[r2SCAN+rVV10] TlAl₃Te₅ (space group Cm): unit cell volume = 615.1 Å³, number of atoms in the cell = 18
[DFT-LDA] TiSi4C5 (space group Cm): cell volume (Z = 2) = 213.5 Å³
[DFT-LDA] Hg2Zn4SeTe5 (space group P3m1): conventional cell volume = 339.1 Å³, number of atoms in the cell = 12
[r2SCAN+U] Rb2MgNp3O12 (space group C2/m): unit cell volume = 623.2 Å³, number of formula units Z = 2
[r2SCAN+rVV10] PrTh3As4 (space group Cmmm): volume of the conventional unit cell = 433.8 Å³, number of formula units Z = 2
[DFT (PBEsol)] Au9Li (space group Pmmm): volume of the conventional unit cell = 166.8 Å³, number of atoms in the cell = 10
[DFT (PBEsol)] MoSi₂C₃ (space group Imm2): unit cell volume = 133.9 Å³, number of atoms in the cell = 12
[r2SCAN meta-GGA] LuMn₄Al₈ (space group I4/mmm): unit-cell volume = 395.5 Å³, number of atoms in the cell = 26, volume per atom = 15.21 Å³